Calculated properties

According to DFT-HSE06, Ag7 F12 Mg1 in R-3 has a maximum magnitude of the atomic-sphere moment μ(Ag) of 0.31 Bohr magnetons and a maximum magnitude of the atomic-sphere moment μ(F) of 0.14 Bohr magnetons.